Simulation summary

Calculations on Ba<sub>2</sub>VN<sub>3</sub> in Cmce with MS2 (remark: doubtful: it includes the strain energy of another functional's geometry) yield a formation energy of -1.2 eV/atom.
Calculations on CsRbSn2F6 in Amm2 with DD-r²SCANH yield a calculated band gap of 4.8 eV.
Calculations on YPtIn5 in P4/mmm with DFT-r2SCAN yield a mean Bader charge (Y) of 1.49 e, a mean Bader charge (Pt) of -1.33 e and a mean Bader charge (In) of -0.03 e.
Calculations on TcSO6F in P21/c with r²SCAN+rVV10 yield an elastic constant (C44) of 22.0 GPa, an elastic constant (C55) of 11.8 GPa, an elastic constant (C66) of 14.1 GPa, an elastic constant (C15) of -1.5 GPa, an elastic constant (C25) of 0.1 GPa and an elastic constant (C35) of -3.1 GPa.
Calculations on a neutral Hf antisite on the Ta site (Hf<sub>Ta</sub>) in HfZr<sub>2</sub>TaN<sub>4</sub> in P-6m2 (32-atom cell, from the pure elements) with r²SCAN+SOC (remark: doubtful: it includes the strain energy of another functional's geometry) yield a formation energy of -1.4 eV.
With r²SCAN and HSE06, we obtain for RbFe<sub>2</sub>S<sub>3</sub> in Cmcm an electronic permittivity of 5.16, an ionic permittivity of 3.22, a refractive index of 2.27, a birefringence of 0.638, a reflectance below the gap of 0.151 and an electronic polarisability of 20.2 Å³ per formula unit.
Calculations on CaTiF<sub>6</sub> in Fm-3m with DFT-r2SCAN (remark: without LO-TO splitting) yield a highest zone-center phonon frequency of 655 cm-1.
With r²SCAN+rVV10, we obtain for I4/mmm In(101) on P4mm PbTiO3(100) (remark: this method failed a lab check: work of separation) a work of separation of 0.651 J/m².
Calculations on La2Pd8Sb in Amm2 with DFT-r2SCAN yield an interband ε2 (0.5 eV) of 54, an interband ε2 (0.75 eV) of 36, an interband ε2 (1 eV) of 35, an interband ε2 (1.25 eV) of 32, an interband ε2 (1.5 eV) of 30 and an interband ε2 (2 eV) of 21.
With DFT-r2SCAN, we obtain for Zr<sub>4</sub>C<sub>3</sub>As in P6<sub>3</sub>/mmc an elastic constant (C11) of 357 GPa, an elastic constant (C12) of 105 GPa, an elastic constant (C13) of 120 GPa, an elastic constant (C33) of 361 GPa and an elastic constant (C44) of 155 GPa.
Calculations on C<sub>3</sub>H<sub>7</sub>N<sub>11</sub>O<sub>2</sub> in Cc with r²SCAN+rVV10 shifted to the HSE06 gap yield a calculated onset above band gap of 0.12 eV, an onset of direct absorption at 10 per μm of 2.43 eV, a direct absorption at 589 nm of 0.00 per μm and an efficiency of an ideal solar cell 0.5 μm thick by direct absorption of 9.7 %.
With DFT-r2SCAN, we obtain for half-Heusler LiZnAs in F-43m (at 3 GPa) a calculated smallest direct gap of 1.476 eV. In experiments on LiZnAs (F-43m) at ambient pressure, the band gap is 1.51 eV.
Calculations on Sr<sub>2</sub>Mg<sub>5</sub>Ag<sub>5</sub> in Pmmm with isotropic Eliashberg theory in r²SCAN yield a superconducting temperature by isotropic Eliashberg theory of 0.0 K.
Calculations on the (110) surface of Mg2Ga5 in I4/mmm (ending in Mg over 4 Ga) with DFT-r2SCAN yield a tensile surface stress averaged over directions of 1.5 N/m.
With r²SCAN+U, we obtain for Ni3V(PO4)4 in Pm a field gradient Vzz (V) of 6.95 ×10²¹ V/m², a field gradient's asymmetry (V) of 0.80, a quadrupole coupling size (V) of 8.74 MHz and a highest NQR line (V) of 1.75 MHz.
Calculations on BaLaCuCoO<sub>5</sub> in P4mm with r²SCAN+U yield an energy above hull of 0.0 meV/atom and a density of 6.57 g/cm³.